Calculations on K2O4Pu (No. 139) with DFT-r2SCAN yield an electron mass (in the ab plane) of 2.5 m_e.
Calculations on Be2GeO4 (I-42d) with DFT-HSE06 yield a formation energy of -2.31 eV/atom.
Calculations on Ag4Ba3Ca4 (No. 71) with DFT-r2SCAN yield an interband ε2 (3 eV) of 4.7 and an interband ε2 (5 eV) of 3.0.
Calculations on NaLaP2Se6 (P-1) with r2SCAN+rVV10 yield a quadrupole coupling size (La) of 15.4 MHz and a highest NQR line (La) of 3.04 MHz.
With DFT-r2SCAN, we obtain for GePtSr (No. 187) a states at the Fermi level of 0.72 per eV per atom.
Calculations on Cl6Cu2K2Tl (No. 12) with r2SCAN+U+rVV10 yield a sizes of spin moments (with spin-orbit coupling, Cu) of 0.29 μB and a net spin moment (with spin-orbit coupling) of 1.00 μB per formula unit.
Calculations on Pt4Au (R-3m) with DFT-r2SCAN yield a mean interband ε2 from 800 to 2500 nm of 55.
With DFT-r2SCAN, we obtain for Ti2Fe4GaAl (P4/mmm) a log moment slope with log volume of 3.57 and a hydrostatic bulk modulus of 150 GPa.
Calculations on C5H7N2O3PZn (P21/c) with r2SCAN+rVV10 yield a bulk modulus of 19 GPa.
With DFT-r2SCAN, we obtain for Cu2O7Sr3 (No. 139) a daylight through a 10 nm film of 59 %, a width of hyperbolic range of 0.46 eV and a mean interband ε2 from 800 to 2500 nm of 13.
With DFT-r2SCAN, we obtain for a Mg2OSe(0 0 1) slab (No. 59) (terminated by MgSe over O) a surface energy of 0.47 J/m2.
With DFT-HSE06, we obtain for Ba2CoO4 (Pnma) a calculated least direct gap of 3.19 eV.
With LAK, we obtain for BaC2Co2 (No. 139) (remark: doubtful: it includes the strain energy of another functional's geometry) a formation energy of 0.20 eV/atom.
With r2SCAN+rVV10 with HSE06 band edges, we obtain for Hg vacancy in HgCd3Se4 (Pmn21) (in the growth that favours it most) (remark: further charges may be stable) a formation energy with Fermi level at valence band top (charge +4) of 2.41 eV, a formation energy with Fermi level at valence band top (charge +2) of 1.57 eV, a formation energy with Fermi level at valence band top (charge 0) of 2.12 eV, a formation energy with Fermi level at valence band top (charge -1) of 2.30 eV and a formation energy with Fermi level at valence band top (charge -2) of 2.95 eV.
Calculations on the (0001) surface of Zn2P2S6 (R-3) with r2SCAN+rVV10 yield a surface energy of 0.14 J/m2.
Calculations on SrCaMgSbAs (Cmc21) with r2SCAN and r2SCAN+rVV10 yield a highest polar longitudinal frequency of 305 cm-1.
Calculations on Ir2Si (No. 189) with DFT-HSE06 yield a lowest optical phonon at the zone centre (negative if imaginary) of -63.88 cm⁻¹.
With TM, we obtain for a neutral gallium-on-silicon antisite (4-fold site) in GaLa2Ni4Si3 (No. 115) (relative to the pure elements, supercell of 30 atoms) (remark: doubtful: it includes the strain energy of another functional's geometry) a formation energy of 0.45 eV.
With DFT-r2SCAN, we obtain for CaGeP2 (No. 15) a distance to the next valence band of 0.00 eV.
With r2SCAN+rVV10, we obtain for SnBr4·5H2O (No. 15) a bulk over shear modulus of 2.20, a longitudinal sound speed of 2.96 km/s, a transverse sound speed of 1.57 km/s, a mean sound speed of 1.76 km/s, a Debye temperature of 221 K and a minimum lattice thermal conductivity of 0.60 W/(m K).
Calculations on Nb2S4Se2W (No. 8) with r2SCAN+rVV10 yield a spin polarisation at Fermi level of -21 %.
With r2SCAN with independent particles and HSE06's gap, where absorption reaches 1 per μm, we obtain for G-La2O7Si2 (No. 14) (gap: HSE06, wavelength: 265, thickness: 500) (remark: by direct transitions alone, 0.12 eV above the indirect gap) a photon energy at which absorption reaches 1 per μm of 7.06 eV.
Calculations on I4/mcm CuAl2(101) on R-3m CdCN2(11-20) with r2SCAN+rVV10 with HSE06 band edges (remark: this method failed a lab check: a barrier's change between two metals on one substrate) yield an electron barrier of 1.46 eV and a hole barrier of 2.14 eV.
With DFT-HSE06, we obtain for Ba3IrK3O8 (No. 166) a calculated band gap of 0.00 eV.
Calculations on Na3PS4 (No. 31) (cell parameters taken from Ag3PS4) with DFT-PBEsol yield a lowest optical phonon at the zone centre (negative if imaginary) of 41.13 cm⁻¹.
Calculations on ordered In2S0.5Se2.5 (No. 12) with DFT-PBEsol yield a density of states within about 0.2 eV of the Fermi level of 0.103 states/eV per atom.
With r2SCAN+U, we obtain for F6HfMn (No. 148) (for T = 300 K) a frequency below which heat is carried (50%) of 54 cm-1 and a frequency below which heat is carried (90%) of 210 cm-1.
Calculations on BiLaO6Pt (No. 149) with DFT-HSE06 yield a lowest optical phonon at the zone centre (negative if imaginary) of 104.1 cm⁻¹.
Calculations on the interface of MgSeTe (Te content 56.25%) with CdSeTe (Te content 6.25%) on Zn0.8125Mg0.1875Te(001) with HSE06 with spin–orbit coupling yield an electron barrier from the first layer into the second of -1.463 eV, a hole barrier from the first layer into the second of -0.097 eV, a calculated first layer's gap of 2.859 eV and a calculated second layer's gap of 1.299 eV.
With TASK, we obtain for Ba2CrO6Sb (No. 225) (-0.75% isotropic strain within the (111) plane) a largest spin moment on one atom of 2.845 μB.
With r2SCAN+rVV10, we obtain for the tetragonal tin(110)/tin selenide (100) (Pnma) interface (remark: this method failed a lab check: work of separation) a work of separation of 0.46 J/m².
Calculations on Al2Ge2La3 (No. 12) with DFT-r2SCAN yield a plasma frequency of 2.52 eV, a rms Fermi velocity of 3.61 ×10⁵ m/s, a resistivity times mean free path of 29.4 ×10⁻¹⁶ Ω m², a lowest plasma frequency of 2.41 eV, a highest plasma frequency of 2.64 eV and a resistivity times mean free path along best axis of 28.0 ×10⁻¹⁶ Ω m².